DFT results

r2SCAN+rVV10 with HSE06 band edges gives cubic GaSb(110) with a hexagonal BN(0001) overlayer an E_v(BN) - E_v(GaSb) of -2.12 eV and an E_c(BN) - E_c(GaSb) of 2.78 eV.
r2SCAN+rVV10 with HSE06 band edges predicts that cubic BAs(110) with a tetragonal Rb2HgO2(001) overlayer has an E_v(Rb2HgO2) - E_v(BAs) of 0.02 eV and an E_c(Rb2HgO2) - E_c(BAs) of 1.66 eV.
r2SCAN+rVV10 with HSE06 band edges predicts that P63/mmc SrAgP(10-10) on Pnma MoO3(100) has an E_v(SrAgP) - E_v(MoO3) of 3.10 eV and an E_c(SrAgP) - E_c(MoO3) of 0.842 eV.
r2SCAN+rVV10 with HSE06 band edges predicts that chalcopyrite AgAlTe2(103) with a hexagonal WSe2(0001) overlayer has an E_v(WSe2) - E_v(AgAlTe2) of 0.32 eV and an E_c(WSe2) - E_c(AgAlTe2) of -0.23 eV.
r2SCAN+rVV10 with dielectric-dependent hybrid r2SCAN band edges gives tetragonal CdZnTe2(112) [zincblende (110)] with a cubic CdTe(110) overlayer, coincidence cell 2 (remark: not checked against measurements) an E_v(CdTe) - E_v(CdZnTe2) of -0.10 eV and an E_c(CdTe) - E_c(CdZnTe2) of -0.29 eV.
r2SCAN+rVV10 with HSE06 band edges gives cubic BaO(100) with a chalcopyrite MgGeAs2(001) overlayer an E_v(MgGeAs2) - E_v(BaO) of 1.37 eV and an E_c(MgGeAs2) - E_c(BaO) of -0.343 eV.
r2SCAN+rVV10 with HSE06 band edges gives orthorhombic SrV2O6(001) with a cubic ZrO2(111) overlayer, coincidence cell 3 an E_v(ZrO2) - E_v(SrV2O6) of 0.688 eV and an E_c(ZrO2) - E_c(SrV2O6) of 1.48 eV.
r2SCAN+rVV10 with HSE06 band edges predicts that I4/mmm Ba2SnO4(001) on Fd-3m Ge(110), fit 3 has an E_v(Ba2SnO4) - E_v(Ge) of -2.66 eV and an E_c(Ba2SnO4) - E_c(Ge) of 1.09 eV.
r2SCAN+rVV10 with HSE06 band edges predicts that tetragonal MgF2(100) with a cubic SrZrO3(100) overlayer has an E_v(SrZrO3) - E_v(MgF2) of 3.04 eV and an E_c(SrZrO3) - E_c(MgF2) of -1.75 eV.
r2SCAN+rVV10 with HSE06 band edges gives trigonal HfS2(0001) with an α-NaFeO2-type KBiS2(10-11) overlayer an E_v(KBiS2) - E_v(HfS2) of 1.17 eV.
r2SCAN+rVV10 with HSE06 band edges predicts that hexagonal BeO(11-20) with a rhombohedral GeTe(11-20) overlayer has an E_v(GeTe) - E_v(BeO) of 3.77 eV and an E_c(GeTe) - E_c(BeO) of -5.12 eV.
r2SCAN+rVV10 with HSE06 band edges predicts that hexagonal MoTe2(0001) with a cubic MgS(100) overlayer has an E_v(MgS) - E_v(MoTe2) of -0.811 eV and an E_c(MgS) - E_c(MoTe2) of 1.81 eV.
r2SCAN+rVV10 with HSE06 band edges gives chalcopyrite MgGeP2(110) with a trigonal CaCd2P2(10-11) overlayer an E_v(CaCd2P2) - E_v(MgGeP2) of 0.85 eV and an E_c(CaCd2P2) - E_c(MgGeP2) of 0.39 eV.
r2SCAN+rVV10 with HSE06 band edges gives monoclinic HfSe3(001) with a HfO2(010) [Pbca] overlayer an E_v(HfO2) - E_v(HfSe3) of -2.35 eV and an E_c(HfO2) - E_c(HfSe3) of 2.83 eV.
r2SCAN+rVV10 with HSE06 band edges gives tetragonal SnO2(110) with a monoclinic In2Ge2O7(010) overlayer an E_v(In2Ge2O7) - E_v(SnO2) of 0.270 eV and an E_c(In2Ge2O7) - E_c(SnO2) of 1.29 eV.
r2SCAN+rVV10 with HSE06 band edges gives rhombohedral MoS2(0001) with a cubic RbAu(110) overlayer an E_v(RbAu) - E_v(MoS2) of 1.47 eV and an E_c(RbAu) - E_c(MoS2) of 0.24 eV.